Computed values

compound	symmetry	method	result
InCdScC₂	P4̄m2, No. 115	TPSS	unit cell volume (5 atoms) 87.72 Å³
U2Zr2C3N	R-3m	r2SCAN	cell volume V (hexagonal axes, Z = 3) 337.0 Å³; volume per atom 14.04 Å³
MgAg5Al2	Fmm2	r2SCAN	conventional cell volume 538.6 Å³; number of atoms in the cell 32
HfSiN2O	P21	PBE	conventional cell volume 158.5 Å³; number of atoms in the cell 10
AgCu₃Nb₈	I4mm, No. 107	PET-OMAD-S (machine-learned potential)	volume of the unit cell 386.5 Å³; number of atoms in the cell 24
Ge₂HfTiO₈	Immm, No. 71	PBEsol	volume of the unit cell (24 atoms) 250.5 Å³
MgPb₂SeTe₂	I4mm, No. 107	PBE	unit cell volume (Z = 2) 369.2 Å³
Ti3Fe4Zn	P4/mmm	r2SCAN	unit cell volume (8 atoms) 107.8 Å³
YFe4P2	P42/mnm	r2SCAN	unit-cell volume (14 atoms) 194.3 Å³
HgCr2O4	Fd-3m	PBE	cell volume 672.0 Å³; number of formula units Z 8; volume per atom 12.00 Å³
Co₄AlNb	F4̄3m, No. 216	PBEsol	volume of the unit cell (Z = 4) 282.6 Å³
InGa₂NAs₂	Imm2, No. 44	HSEsol+SOC	volume of the unit cell (Z = 2) 232.9 Å³; volume per atom 19.41 Å³
NiCu₂Ir₅	R3̄m, No. 166	MACE-MPA-0 (machine-learned potential)	unit cell volume (hexagonal axes, 24 atoms) 325.1 Å³
zinc-blende GaAs	F-43m	bond-order (force field)	unit cell volume (Z = 4) 181.7 Å³
LuLiC	Pnma, No. 62	r2SCAN+D4	conventional cell volume (Z = 4) 172.9 Å³; volume per atom 14.41 Å³
SrTlCr2F11	I4/m	PBE+U	unit cell volume (Z = 4) 785.4 Å³